Simulation summary

| Crystal | Space group | System | Method | Remark | Result |
|---|---|---|---|---|---|
| CaMg3(CO3)4 | R32 | Li on Mg's site | r²SCAN with HSE06 band edges | - | zero phonon line (electron capture at charge 0) 5.03 eV; relaxation energy (electron capture at charge 0) 1.36 eV; mean phonon energy (electron capture at charge 0) 99 meV; lower bound on the Huang Rhys factor (electron capture at charge 0) 13.7; classical barrier to nonradiative capture (electron capture at charge 0) 2.49 eV; emission peak if radiative (electron capture at charge 0) 3.67 eV |
| RbKCuF6 | P312 | - | r²SCAN | - | magnetic moment 0.11 μB/atom |
| monoclinic C10H11N3O3 | Cc | - | r²SCAN + spin-orbit coupling | - | valence spin splitting 0.00 meV; conduction spin splitting 0.00 meV |
| tetragonal AgCu2VSe4 | P-42m | valence-band holes | r²SCAN + spin-orbit coupling | The undoped crystal's own electrons and holes change the coefficient by 10 μV/K or more up to 10¹⁹ per cm³ at 900 K, and the second set's often at heavier doping and lower temperature too. Those values hang on the gap, and on giving electrons and holes the same relaxation time. r2SCAN usually makes a gap too narrow. HSE06 gives these bands a gap of 1.59 eV | Seebeck coefficient at 900 K (doping 1e+18 per cm³) 450 μV/K; Seebeck coefficient at 900 K (doping 1e+19 per cm³) 489 μV/K; Seebeck coefficient at 900 K (doping 1e+20 per cm³) 316 μV/K; Seebeck coefficient at 900 K (doping 1e+21 per cm³) 139 μV/K |
| tetragonal Ca4BiSbO | I4mm | (101) slab, CaO termination above Ca, from the bulk band edges | HSE06 | - | surface ionization energy 2.52 eV |
| amorphous Nb47Ti47Si6 oxide | - | - | r²SCAN+rVV10 | a learned potential made the glass | Cahill-Pohl minimum thermal conductivity at 300 K 0.97 W/(m K); Cahill-Pohl minimum thermal conductivity at high temperature 1.1 W/(m K); longitudinal speed of sound 5.17 km/s; transverse speed of sound 2.82 km/s |
| tetragonal hafnium sesquioxide | P-4m2 | - | r²SCAN | - | shear modulus 135 GPa; Young's modulus 345 GPa |
| monoclinic CuZnCoF6 | C2/c | - | r²SCAN+U | - | bulk modulus 90 GPa |
| rhombohedral Mg2RhZn3 | R-3m | - | r²SCAN | metallic, and in good metals electrons carry most of the heat | bulk over shear modulus 1.84; longitudinal sound speed 5.33 km/s; transverse sound speed 2.99 km/s; mean sound speed 3.33 km/s; Debye temperature 397 K; minimum lattice thermal conductivity 1.0 W/(m K) |
| tetragonal Na2MgZnAs2 | P-4m2 | - | HSE06 | - | lattice constant a 4.526 Å; lattice constant c 6.400 Å; density 3.616 g/cm³; mean distance to the nearest neighbour 2.765 Å; mean distance from As to its 8 nearest neighbours 2.772 Å |
| monoclinic Rb2PaPu2Se6 | C2/m | - | r²SCAN+rVV10 | - | formation energy -1.77 eV/atom |
| tetragonal MgZrPt2Bi2 | I-42d | T/K = 300 | r²SCAN | metallic, and in good metals electrons carry most of the heat; the lattice part leaves out scattering by electrons, so may be too high | lattice thermal conductivity (a) 4.9 W/(m K); lattice thermal conductivity (b) 4.9 W/(m K); lattice thermal conductivity (c) 4.6 W/(m K) |
| monoclinic CsMoP2O7 | P2_1/c | - | r²SCAN+U | - | shear modulus 36.8 GPa; Young's modulus 91.7 GPa; Poisson ratio 0.25; density 4.00 g/cm³; hydrostatic bulk modulus 59.4 GPa; universal anisotropy index 1.2 |
| YbPdGa2 | Cmcm | - | r²SCAN | - | quadrupole coupling size (Ga) 18.0 MHz; highest NQR line (Ga) 9.28 MHz |
| tetragonal Pd7AuGe2 | I4/mmm | - | r²SCAN | - | nearest neighbours (Pd–Ge) 2.46 Å; nearest neighbours (Pd–Au) 2.84 Å; nearest neighbours (Pd–Pd) 2.84 Å |
| tetragonal CsCuBr2Cl | I4/mmm | - | r²SCAN+rVV10 shifted to the HSE06 gap | - | refractive index at long wavelengths 5.09; electronic permittivity 26.0; refractive index at 589 nm 0.97; birefringence at long wavelengths 4.002; birefringence at 589 nm 1.531; onset of direct absorption at 1 per μm 0.42 eV |
| K4BeP2 | R-3m | - | r²SCAN+rVV10 | - | electron density of states mass 0.33 m_e; effective density of conduction states at 300 K 4.7e+18 per cm³; distance to the next conduction band 1.71 eV; hole mass 4.6 m_e; hole density of states mass 15 m_e; effective density of valence states at 300 K 1.4e+21 per cm³ |
| rhombohedral Sc3InS6 | R3 | point defect In_S, 9b (0.01, 0.31, 0.1) | HSE06 | further charges may be stable | transition level above valence band (+3/+2) 1.62 eV; transition level below conduction band (+3/+2) 0.78 eV; transition level above valence band (+2/+1) 1.64 eV; transition level below conduction band (+2/+1) 0.76 eV; transition level above valence band (+1/0) 2.38 eV; transition level below conduction band (+1/0) 0.03 eV |
| tetragonal Pd15AgSn4 | P4/mmm | - | r²SCAN | - | electrons per atom (filled shells, Sn 5p) 2.4; band centre from the Fermi level (filled shells, Sn 5p) -4.24 eV |
| orthorhombic Pa3ZrN4 | Cmmm | point defect V_N× | r²SCAN | - | change of the net moment by a vacancy 0.00 μB |
| cubic Sc3MgN | Pm-3m | - | r²SCAN | - | volume 18.4 Å³/atom |
| tetragonal Ba2Rh3PdSn4 | P-4m2 | - | r²SCAN | - | field gradient Vzz (Ba) 1.17 ×10²¹ V/m²; field gradient's asymmetry (Ba) 0.62; quadrupole coupling size (Ba) 6.67 MHz; highest NQR line (Ba) 3.54 MHz; field gradient Vzz (Pd) 8.73 ×10²¹ V/m²; field gradient's asymmetry (Pd) 0.00 |
| orthorhombic K8Au2OSe | Cmmm | - | r²SCAN | - | width of hyperbolic range 0.00 eV; mean interband ε2 from 800 to 2500 nm 6.8 |
| trigonal TaNbW4 | P-3m1 | - | r²SCAN | - | bulk modulus 274 GPa |